Simulation summary

r2SCAN+rVV10 gives Ba2BeS2F2 (space group Ibam) a unit-cell volume (28 atoms) of 576.5 Å³ and a volume per atom of 20.59 Å³.
r2SCAN+rVV10 gives Pu3Br3F5 (space group P-62m) a unit-cell volume (11 atoms) of 267.4 Å³.
PBE+D3(BJ) predicts that InGaSe2 (space group R3m) has a unit-cell volume (hexagonal axes) of 319.6 Å³ and a number of formula units Z of 3.
r2SCAN meta-GGA gives Eu3CdO (space group Pm-3m) a unit-cell volume of 126.8 Å³ and a number of atoms in the cell of 5.
DFT (PBEsol) gives Be2ZnCdSe4 (space group I-4) a unit-cell volume (16 atoms) of 328.6 Å³.
r2SCAN meta-GGA gives C15 TaCo2 a unit-cell volume (Z = 8) of 308.1 Å³.
MACE-MPA-0 (machine-learned potential) gives In3AlO (space group Pm-3m) a unit-cell volume of 103.7 Å³ and a number of atoms in the cell of 5.
r2SCAN meta-GGA predicts that NbMn3Pt12 (space group P4/mmm) has a unit-cell volume (Z = 1) of 242.4 Å³.
HSE06 hybrid DFT gives YCdSbTe (space group P3m1) a unit-cell volume (8 atoms) of 259.4 Å³.
optPBE-vdW predicts that KRb3Sr4BiAs3 (space group I4mm) has a unit-cell volume of 999.2 Å³, a number of atoms in the cell of 24 and a volume per atom of 41.64 Å³.
r2SCAN meta-GGA gives B2 PtTi a unit-cell volume (2 atoms) of 31.63 Å³ and a volume per atom of 15.81 Å³.
DFT (PBE) gives Pt2Ni2GeSi3 (space group Pm) a unit-cell volume (8 atoms) of 113.8 Å³ and a volume per atom of 14.22 Å³.
DFT-LDA predicts that CdZn5S3Se3 (space group Cm) has a unit-cell volume (24 atoms) of 503.6 Å³.
PET-OMat-S+D3(BJ) (machine-learned potential) predicts that Mg2Cd2Zn4Te3Se5 (space group Pm) has a unit-cell volume of 434.4 Å³, a number of formula units Z of 1 and a volume per atom of 27.15 Å³.
DFT (PBEsol) gives CdIn2GeSbAs3 (space group Cm) a unit-cell volume of 448.6 Å³, a number of formula units Z of 2 and a volume per atom of 28.04 Å³.
r2SCAN meta-GGA gives NaCoNbS3 (space group P21/m) a unit-cell volume (Z = 2) of 221.4 Å³.
DFT (PBEsol) gives Pt4Na7Sb (space group R3) (remark: doubtful) a unit-cell volume (hexagonal axes, 36 atoms) of 924.6 Å³.
PET-OMAD-S (machine-learned potential) predicts that HfTaZnGa (space group I-4m2) has a unit-cell volume of 132.4 Å³ and a number of atoms in the cell of 8.
r2SCAN meta-GGA predicts that alpha-MnMoO4 has a unit-cell volume of 679.7 Å³ and a number of formula units Z of 8.
SevenNet-0 (machine-learned potential) predicts that SrLaCu10 (space group P6/mmm) has a unit-cell volume of 190.7 Å³, a number of atoms in the cell of 12 and a volume per atom of 15.89 Å³.
r2SCAN meta-GGA predicts that Fe2PSe3 (space group Pm) has a unit-cell volume (6 atoms) of 94.86 Å³.
r2SCAN meta-GGA predicts that Ni9Si (space group Cmmm) has a unit-cell volume of 210.0 Å³ and a number of atoms in the cell of 20.
PET-OMat-S (machine-learned potential) gives ordered Hf0.75Ti0.25O2 (space group Immm) a unit-cell volume of 292.7 Å³ and a number of atoms in the cell of 24.
PET-OMat-S (machine-learned potential) gives HfNi2B2 (space group I4/mmm) a unit-cell volume (10 atoms) of 102.7 Å³.
r2SCAN meta-GGA gives Ti2PdPtGe2 (space group Pm) a unit-cell volume of 417.6 Å³ and a number of formula units Z of 4.
PET-OMat-S (machine-learned potential) gives half-Heusler TaPtGa a unit-cell volume (12 atoms) of 222.7 Å³.
PET-MAD-S 1.6 (machine-learned potential) gives In3GaN3Sb (space group Pm) a unit-cell volume (Z = 1) of 150.5 Å³.
r2SCAN+U+rVV10 gives Na3Mn2AuO6 (space group C2/m) a unit-cell volume of 277.2 Å³ and a number of atoms in the cell of 24.
MS0 predicts that HfTaMoRu (space group P4mm) has a unit-cell volume of 66.13 Å³, a number of formula units Z of 1 and a volume per atom of 16.53 Å³.
r2SCAN meta-GGA gives Mn3AsPo2 (space group P63/mmc) a unit-cell volume of 282.2 Å³ and a number of atoms in the cell of 12.
r2SCAN meta-GGA predicts that CaZnGa (space group P63/mmc) has a unit-cell volume of 127.5 Å³ and a number of atoms in the cell of 6.
DFT (PBEsol) predicts that Cu2Al3 (space group C2/m) has a unit-cell volume of 138.2 Å³, a number of atoms in the cell of 10 and a volume per atom of 13.82 Å³.